Simulation summary

At the DFT (r2SCAN) level, Ra2AcTaO6 in C2/m shows an E_above_hull of 0.0 meV per atom, a cohesive energy per atom of 6.42 eV atom⁻¹, a mass per unit volume of 9.15 g/cm^3 and a ΔH<sub>f</sub> (incl. SOC) of -3.267 eV atom⁻¹.

At the DFT (r2SCAN) level, MgNb<sub>2</sub>O<sub>6</sub> in P2<sub>1</sub>/c, no. 14 shows an E_above_hull of 81 meV per atom, a cohesive energy per atom of 6.43 eV atom⁻¹ and a mass per unit volume of 4.72 g/cm^3. Measurements on MgNb2O6 (columbite, Pbcn) find a density of 5.04 g/cm³.

At the r2SCAN+U level, CaMn<sub>2</sub>O<sub>14</sub>P<sub>4</sub> in P1, no. 1 shows an E_above_hull of 27 meV per atom and a mass per unit volume of 3.25 g/cm^3.

At the r2SCAN+rVV10 level, AlTe<sub>2</sub>Y in Pm, no. 6 shows an E_above_hull of 85 meV per atom, a cohesive energy per atom of 4.35 eV atom⁻¹, a mass per unit volume of 5.82 g/cm^3 and a ΔH<sub>f</sub> (incl. SOC) of -1.070 eV atom⁻¹.

At the r2SCAN+rVV10 level, CsHg2VBr8 in P-1 shows an E_above_hull of 45 meV per atom, a cohesive energy per atom of 2.57 eV atom⁻¹, a mass per unit volume of 5.16 g/cm^3 and a ΔH<sub>f</sub> (incl. SOC) of -0.981 eV atom⁻¹.

According to DFT (r2SCAN), L21 Fe<sub>2</sub>SiZr has an E_above_hull of 257 meV per atom, a cohesive energy per atom of 5.19 eV atom⁻¹ and a mass per unit volume of 7.51 g/cm^3.

At the r2SCAN+rVV10 level, GeMn<sub>2</sub>Se<sub>4</sub> in I-4, no. 82 shows an E_above_hull of 22 meV per atom, a cohesive energy per atom of 3.75 eV atom⁻¹ and a mass per unit volume of 4.80 g/cm^3. As measured, GeMn2Se4 (orthorhombic) has a density of 5.062 g/cm³ (X-ray density from lattice parameters).

At the r2SCAN+U level, RbCdPuBr6 in P-31c shows an E_above_hull of 23 meV per atom and a mass per unit volume of 4.34 g/cm^3.

According to r2SCAN+rVV10, Cl<sub>6</sub>LiPu in P-31m, no. 162 has an E_above_hull of 101 meV per atom, a cohesive energy per atom of 3.45 eV atom⁻¹, a mass per unit volume of 3.59 g/cm^3 and a ΔH<sub>f</sub> (incl. SOC) of -1.849 eV atom⁻¹.

At the r2SCAN+rVV10 level, Ca<sub>3</sub>SSe<sub>2</sub> in Immm, no. 71 shows an E_above_hull of 8 meV per atom, a cohesive energy per atom of 4.90 eV atom⁻¹ and a mass per unit volume of 3.46 g/cm^3.

At the r2SCAN+U level, LiNbO3-type NiO<sub>3</sub>Pb shows an E_above_hull of 0.0 meV per atom, a mass per unit volume of 8.81 g/cm^3 and a ΔH<sub>f</sub> (incl. SOC) of -1.100 eV atom⁻¹.

According to r2SCAN+rVV10, CaCs<sub>2</sub>MgP<sub>2</sub> in P-4m2, no. 115 has an E_above_hull of 22 meV per atom, a cohesive energy per atom of 3.00 eV atom⁻¹ and a mass per unit volume of 3.49 g/cm^3.

At the DFT (r2SCAN) level, LiP<sub>7</sub> in I4<sub>1</sub>/acd, no. 142 shows an E_above_hull of 0.0 meV per atom, a cohesive energy per atom of 3.36 eV atom⁻¹ and a mass per unit volume of 2.17 g/cm^3.

According to DFT (r2SCAN), InGaF4 in C2/m has an E_above_hull of 11 meV per atom, a cohesive energy per atom of 4.01 eV atom⁻¹ and a mass per unit volume of 4.97 g/cm^3.

According to r2SCAN+U, K3TlCu2F9 in C2 has an E_above_hull of 81 meV per atom, a mass per unit volume of 4.54 g/cm^3 and a ΔH<sub>f</sub> (incl. SOC) of -2.342 eV atom⁻¹.

At the DFT (r2SCAN) level, AuCsH<sub>3</sub>Rb in P6<sub>3</sub>/mmc, no. 194 shows an E_above_hull of 42 meV per atom, a cohesive energy per atom of 2.24 eV atom⁻¹, a mass per unit volume of 4.80 g/cm^3 and a ΔH<sub>f</sub> (incl. SOC) of -0.270 eV atom⁻¹.